Computed values

[r2SCAN] In2GaAlAs4 (space group No. 8): mean As–neighbor distance (4 nearest neighbors) = 2.553 Å